Formula & Space group & Case & Functional & Remark & Substitution energy [eV] \\
\hline
tetragonal Cu₂SiSe₄ & I4̄2m, #121 & S substituting for Se (S_Se), on 1 of 20 sublattice sites & PET-OMat-S (machine-learned potential) & - & -0.2 \\
monoclinic GeGa₄Se₇ & Pc, #7 & As substituting for Se (As_Se) (site 2 of 7), on 1 of 28 sublattice sites & r2SCAN+D3(BJ) & doubtful: it includes the strain energy of another functional's geometry & 1.7 \\